Within HSE06 + spin-orbit coupling, p-type conduction in BaCa₂MgSi₂O₈ in P3̄, trigonal (remark: The holes are so heavy that they may hop rather than move in bands, which the calculation assumes) is found to have a maximum power factor per unit relaxation time (PF/τ) at 300 K of 16 ×10¹⁰ W/(m K² s), a maximum power factor per unit relaxation time (PF/τ) at 600 K of 20 ×10¹⁰ W/(m K² s) and a maximum power factor per unit relaxation time (PF/τ) at 900 K of 21 ×10¹⁰ W/(m K² s).
RhPt₂Ag in R3̄m, rhombohedral was studied in r²SCAN, where its Curie-Weiss temperature θCW equals 430 K.
Within r²SCAN, La₃OsO₇ in Cmcm, orthorhombic is found to have a band gap pressure coefficient of -14.8 meV/GPa, a calculated hydrostatic deformation potential of the gap (dE_g/dlnV) of 1.79 eV, a calculated volume deformation potential of the minimum direct band gap of 1.47 eV, a logarithmic derivative of the magnetic moment with respect to volume of 0.03 and a K of 121 GPa.
Within r²SCAN, Ca₃ScIn₁₂ in P4/mmm, tetragonal is found to have a ratio of absorption cross-section to particle volume for a small sphere suspended in water at wavelengths of 400 to 700 nm of 12 μm²/μm³ and a ratio of absorption cross-section to particle volume for a small sphere suspended in water at wavelengths of 700 to 1350 nm of 2.2 μm²/μm³.